orthorhombic Ir4 Mn1 Nb3 (space group No. 51)
functional: DFT (r2SCAN)
hull distance: 30 meV per atom
cohesive energy Ec: 6.92 eV atom⁻¹
electronic density of states at the Fermi level N(EF): 0.63 per eV per atom
unenhanced Sommerfeld coefficient γ: 11.92 mJ/(mol K²)
density ρ: 14.84 g/cm³
energy of formation including the spin-orbit interaction: -0.536 eV atom⁻¹

ZrTiPt6 (space group P4/mmm)
functional: DFT (r2SCAN)
hull distance: 14 meV per atom
cohesive energy Ec: 6.56 eV atom⁻¹
electronic density of states at the Fermi level N(EF): 0.16 per eV per atom
unenhanced Sommerfeld coefficient γ: 3.04 mJ/(mol K²)
density ρ: 17.34 g/cm³
energy of formation including the spin-orbit interaction: -0.981 eV atom⁻¹

triclinic Cu1 Fe4 Ni7 (space group No. 2)
functional: DFT (r2SCAN)
hull distance: 78 meV per atom
cohesive energy Ec: 4.62 eV atom⁻¹
electronic density of states at the Fermi level N(EF): 0.71 per eV per atom
unenhanced Sommerfeld coefficient γ: 20.2 mJ/(mol K²)
density ρ: 8.72 g/cm³

hexagonal Ba4 In6 Sr1 (space group No. 187)
functional: DFT (r2SCAN)
hull distance: 45 meV per atom
cohesive energy Ec: 2.76 eV atom⁻¹
electronic density of states at the Fermi level N(EF): 0.55 per eV per atom
unenhanced Sommerfeld coefficient γ: 14.3 mJ/(mol K²)
density ρ: 5.55 g/cm³

rhombohedral Mg1 Sr3 Zn8 (space group No. 160)
functional: DFT (r2SCAN)
hull distance: 91 meV per atom
cohesive energy Ec: 1.72 eV atom⁻¹
electronic density of states at the Fermi level N(EF): 0.47 per eV per atom
unenhanced Sommerfeld coefficient γ: 13.3 mJ/(mol K²)
density ρ: 5.38 g/cm³

Mg3Au4Al4 (space group Immm)
functional: DFT (r2SCAN)
hull distance: 66 meV per atom
cohesive energy Ec: 3.48 eV atom⁻¹
electronic density of states at the Fermi level N(EF): 0.30 per eV per atom
unenhanced Sommerfeld coefficient γ: 7.9 mJ/(mol K²)
density ρ: 7.93 g/cm³
energy of formation including the spin-orbit interaction: -0.492 eV atom⁻¹

Zr2MoPd (space group P4/mmm)
functional: DFT (r2SCAN)
hull distance: 0.0 meV per atom
cohesive energy Ec: 5.69 eV atom⁻¹
electronic density of states at the Fermi level N(EF): 0.61 per eV per atom
unenhanced Sommerfeld coefficient γ: 5.72 mJ/(mol K²)
density ρ: 8.62 g/cm³

tetragonal Co1 La2 Sr1 Y1 (space group No. 123)
functional: DFT (r2SCAN)
hull distance: 101 meV per atom
cohesive energy Ec: 3.65 eV atom⁻¹
electronic density of states at the Fermi level N(EF): 0.91 per eV per atom
unenhanced Sommerfeld coefficient γ: 10.70 mJ/(mol K²)
density ρ: 4.96 g/cm³

tetragonal Ge2 Ru1 Ti2 (space group No. 127)
functional: DFT (r2SCAN)
hull distance: 83 meV per atom
cohesive energy Ec: 5.31 eV atom⁻¹
electronic density of states at the Fermi level N(EF): 0.45 per eV per atom
unenhanced Sommerfeld coefficient γ: 5.30 mJ/(mol K²)
density ρ: 7.38 g/cm³

tetragonal Cu3 Ru1 Zr4 (space group No. 123)
functional: DFT (r2SCAN)
hull distance: 56 meV per atom
cohesive energy Ec: 5.34 eV atom⁻¹
electronic density of states at the Fermi level N(EF): 0.94 per eV per atom
unenhanced Sommerfeld coefficient γ: 17.76 mJ/(mol K²)
density ρ: 7.89 g/cm³

tetragonal Hf1 Mn4 Ta5 (space group No. 123)
functional: DFT (r2SCAN)
hull distance: 57 meV per atom
cohesive energy Ec: 5.96 eV atom⁻¹
electronic density of states at the Fermi level N(EF): 0.50 per eV per atom
unenhanced Sommerfeld coefficient γ: 11.8 mJ/(mol K²)
density ρ: 14.19 g/cm³
energy of formation including the spin-orbit interaction: -0.069 eV atom⁻¹

LaZnAl2 (space group Pnma)
functional: DFT (r2SCAN)
hull distance: 73 meV per atom
cohesive energy Ec: 3.59 eV atom⁻¹
electronic density of states at the Fermi level N(EF): 0.48 per eV per atom
unenhanced Sommerfeld coefficient γ: 4.56 mJ/(mol K²)
density ρ: 4.81 g/cm³

NbPdPt6 (space group Fmmm)
functional: DFT (r2SCAN)
hull distance: 47 meV per atom
cohesive energy Ec: 5.96 eV atom⁻¹
electronic density of states at the Fermi level N(EF): 0.64 per eV per atom
unenhanced Sommerfeld coefficient γ: 12.16 mJ/(mol K²)
density ρ: 18.45 g/cm³
energy of formation including the spin-orbit interaction: -0.374 eV atom⁻¹

monoclinic Ag3 Br6 Cl2 Tl1 (space group No. 12)
functional: r²SCAN+rVV10
hull distance: 35 meV per atom
cohesive energy Ec: 2.42 eV atom⁻¹
electronic density of states at the Fermi level N(EF): 0.73 per eV per atom
unenhanced Sommerfeld coefficient γ: 20.6 mJ/(mol K²)
density ρ: 5.56 g/cm³
energy of formation including the spin-orbit interaction: -0.464 eV atom⁻¹

orthorhombic Ta4 V1 W3 (space group No. 47)
functional: DFT (r2SCAN)
hull distance: 33 meV per atom
cohesive energy Ec: 7.63 eV atom⁻¹
electronic density of states at the Fermi level N(EF): 0.76 per eV per atom
unenhanced Sommerfeld coefficient γ: 14.40 mJ/(mol K²)
density ρ: 16.5 g/cm³
energy of formation including the spin-orbit interaction: -0.082 eV atom⁻¹

ZrTi2Ni3PdAs4 (space group Pm)
functional: DFT (r2SCAN)
hull distance: 40 meV per atom
cohesive energy Ec: 4.83 eV atom⁻¹
electronic density of states at the Fermi level N(EF): 0.19 per eV per atom
unenhanced Sommerfeld coefficient γ: 4.8 mJ/(mol K²)
density ρ: 7.37 g/cm³